Computed values

Crystal & Symmetry & Case & Functional & Result \\
\hline
CuMnSbS4 & Imma & temp. 300 K & r2SCAN & percentage ratio of third-order to harmonic forces under classical thermal sampling 21; 4ph percentage of the scattering rate of heat-carrying modes 6; off-diagonal contribution to lattice thermal conductivity in percent 6 \\
scheelite-type LuVO4 & I41/a & temp. 300 K & r2SCAN & percentage ratio of third-order to harmonic forces under classical thermal sampling 14; 4ph percentage of the scattering rate of heat-carrying modes 3; off-diagonal contribution to lattice thermal conductivity in percent 6 \\
tetrataenite (FeNi) & - & temp. 600 K & r2SCAN & percentage ratio of third-order to harmonic forces under classical thermal sampling 18; 4ph percentage of the scattering rate of heat-carrying modes 19; off-diagonal contribution to lattice thermal conductivity in percent 1 \\
chalcopyrite MgGeSb2 & - & temp. 600 K & r²SCAN+rVV10 & percentage ratio of third-order to harmonic forces under classical thermal sampling 27; 4ph percentage of the scattering rate of heat-carrying modes 28; off-diagonal contribution to lattice thermal conductivity in percent 3 \\
Na3CoO2 & P42/mnm & at 300 K & r2SCAN & percentage ratio of third-order to harmonic forces under classical thermal sampling 25; 4ph percentage of the scattering rate of heat-carrying modes 13; off-diagonal contribution to lattice thermal conductivity in percent 21 \\
phase Egg (AlSiO3(OH)) & - & temp. 300 K & r2SCAN & percentage ratio of third-order to harmonic forces under classical thermal sampling 11; 4ph percentage of the scattering rate of heat-carrying modes 9; off-diagonal contribution to lattice thermal conductivity in percent 5 \\
Cd2OSe & Cmc21 & temp. 300 K & r2SCAN & percentage ratio of third-order to harmonic forces under classical thermal sampling 25; 4ph percentage of the scattering rate of heat-carrying modes 18; off-diagonal contribution to lattice thermal conductivity in percent 8 \\
MgFeP2O7 & P-1 & temp. 300 K & r²SCAN+U & percentage ratio of third-order to harmonic forces under classical thermal sampling 13; 4ph percentage of the scattering rate of heat-carrying modes 9; off-diagonal contribution to lattice thermal conductivity in percent 8 \\
AgAlGeSe4 & I-4 & temp. 600 K & r²SCAN+rVV10 & percentage ratio of third-order to harmonic forces under classical thermal sampling 27; 4ph percentage of the scattering rate of heat-carrying modes 23; off-diagonal contribution to lattice thermal conductivity in percent 11 \\
Ti2S & Pnnm & temp. 300 K & r2SCAN & percentage ratio of third-order to harmonic forces under classical thermal sampling 14; 4ph percentage of the scattering rate of heat-carrying modes 5; off-diagonal contribution to lattice thermal conductivity in percent 4 \\
sulvanite-type Cu3TaS4 & - & temp. 600 K & r2SCAN & percentage ratio of third-order to harmonic forces under classical thermal sampling 25; 4ph percentage of the scattering rate of heat-carrying modes 19; off-diagonal contribution to lattice thermal conductivity in percent 5 \\
ZrSnO4 & Cmmm & temp. 600 K & r2SCAN & percentage ratio of third-order to harmonic forces under classical thermal sampling 19; 4ph percentage of the scattering rate of heat-carrying modes 7; off-diagonal contribution to lattice thermal conductivity in percent 4 \\
ScInIrO6 & P-31c & temp. 300 K & r2SCAN & percentage ratio of third-order to harmonic forces under classical thermal sampling 15; 4ph percentage of the scattering rate of heat-carrying modes 4; off-diagonal contribution to lattice thermal conductivity in percent 3 \\
defect chalcopyrite CdAl2Te4 & - & temp. 300 K & r²SCAN+rVV10 & percentage ratio of third-order to harmonic forces under classical thermal sampling 19; 4ph percentage of the scattering rate of heat-carrying modes 9; off-diagonal contribution to lattice thermal conductivity in percent 1 \\
Sr2GeO4 & P21/c & temp. 600 K & r2SCAN & percentage ratio of third-order to harmonic forces under classical thermal sampling 24; 4ph percentage of the scattering rate of heat-carrying modes 17; off-diagonal contribution to lattice thermal conductivity in percent 46 \\
CeMg2H7 & P41212 & at 300 K & r2SCAN & percentage ratio of third-order to harmonic forces under classical thermal sampling 20; 4ph percentage of the scattering rate of heat-carrying modes 4; off-diagonal contribution to lattice thermal conductivity in percent 8 \\
K3VO(CO3)(O2)2 & Cm & temp. 300 K & r2SCAN & percentage ratio of third-order to harmonic forces under classical thermal sampling 16 \\
WSe2 & P63mc & temp. 300 K & r²SCAN+rVV10 & percentage ratio of third-order to harmonic forces under classical thermal sampling 12; 4ph percentage of the scattering rate of heat-carrying modes 2; off-diagonal contribution to lattice thermal conductivity in percent 0.00 \\
tetragonal YOCl & P4/nmm & at 600 K & r2SCAN & percentage ratio of third-order to harmonic forces under classical thermal sampling 18; 4ph percentage of the scattering rate of heat-carrying modes 19; off-diagonal contribution to lattice thermal conductivity in percent 10 \\
Gd6BiO12 & R-3 & temp. 300 K & r2SCAN & percentage ratio of third-order to harmonic forces under classical thermal sampling 18; 4ph percentage of the scattering rate of heat-carrying modes 4; off-diagonal contribution to lattice thermal conductivity in percent 8 \\
Lu6RuO12 & R-3 & temp. 300 K & r2SCAN & percentage ratio of third-order to harmonic forces under classical thermal sampling 16; 4ph percentage of the scattering rate of heat-carrying modes 12; off-diagonal contribution to lattice thermal conductivity in percent 13 \\
Fe2TiO5 & Cmcm & at 600 K & r²SCAN+U & percentage ratio of third-order to harmonic forces under classical thermal sampling 21; 4ph percentage of the scattering rate of heat-carrying modes 15; off-diagonal contribution to lattice thermal conductivity in percent 20 \\
Y4C7 & P21/c & temp. 300 K & r2SCAN & percentage ratio of third-order to harmonic forces under classical thermal sampling 15; 4ph percentage of the scattering rate of heat-carrying modes 7; off-diagonal contribution to lattice thermal conductivity in percent 4 \\
SrRu3O9 & P21/m & temp. 600 K & r2SCAN & percentage ratio of third-order to harmonic forces under classical thermal sampling 24; 4ph percentage of the scattering rate of heat-carrying modes 11; off-diagonal contribution to lattice thermal conductivity in percent 23 \\